## TaAu (P4/mmm)
HSE06 results
cell volume V (Z = 1): 34.62 Å³

## AuGeSb (F-43m)
r2SCAN results
cell volume V: 280.7 Å³
number of atoms in the cell: 12

## Hg2MgSe2Te (Immm)
PBEsol results
cell volume V: 285.1 Å³
number of atoms in the cell: 12

## BeCdHgTe3 (P3m1)
PET-OMat-S (machine-learned potential) results
cell volume V (Z = 1): 190.9 Å³

## CdAl2O4 (P21/m)
r2SCAN results
cell volume V (Z = 2): 143.0 Å³

## Ca2OsH6 (P-3m1)
r2SCAN results
cell volume V (Z = 1): 94.50 Å³

## Li2CdSe2 (P-4m2)
r2SCAN+rVV10 results
cell volume V: 109.5 Å³
number of atoms in the cell: 5

## CsThCl3F2 (Pnma)
r2SCAN+rVV10 results
cell volume V (28 atoms): 742.6 Å³

## PbTiO3 (C2/m)
N12 results
cell volume V (Z = 4): 274.8 Å³

## BaSrAu (P2/m)
PBEsol results
cell volume V (Z = 2): 262.8 Å³
volume per atom: 43.79 Å³

## TiSnTaSe6 (P3m1)
rVV10 results
cell volume V: 217.7 Å³
number of formula units Z: 1

## PN2Cl5 (P1)
PET-MAD-S 1.6+D3(BJ) (machine-learned potential) results
cell volume V (Z = 1): 210.0 Å³
volume per atom: 26.25 Å³

## Na2SnF6 (Fddd)
r2SCAN results
cell volume V (Z = 8): 956.2 Å³

## NbV5Mn6 (Cmmm)
r2SCAN results
cell volume V: 326.9 Å³
number of formula units Z: 2

## Tl2ZnSiO4 (R3)
r2SCAN results
cell volume V (hexagonal axes): 360.0 Å³
number of formula units Z: 3

## Li2ZnH4 (Fd-3m)
r2SCAN results
cell volume V: 480.5 Å³
number of atoms in the cell: 56

## BiPO4 (I41/a)
r2SCAN results
cell volume V: 282.0 Å³
number of atoms in the cell: 24

## Pt8In (I4/mmm)
r2SCAN results
cell volume V: 282.1 Å³
number of formula units Z: 2

## CsLaS2O8 (P-3m1)
PBEsol results
cell volume V: 237.3 Å³
number of atoms in the cell: 12

## Ti5MoAu2 (P-4m2)
r2SCAN+D3(BJ)-ATM results
cell volume V (8 atoms): 128.8 Å³
volume per atom: 16.10 Å³

## TiIrCu2 (P4/nmm)
MACE-MPA-0 (machine-learned potential) results
cell volume V (Z = 2): 110.4 Å³
volume per atom: 13.80 Å³

## TiV2C2 (R-3m)
PET-OMAD-S (machine-learned potential) results
cell volume V (hexagonal axes): 154.8 Å³
number of formula units Z: 3
volume per atom: 10.32 Å³

## TaVN2 (P-6)
LDA results
cell volume V: 120.1 Å³
number of atoms in the cell: 12
volume per atom: 10.01 Å³

## V4GaGe (P4/mmm)
PBEsol results
cell volume V: 80.79 Å³
number of atoms in the cell: 6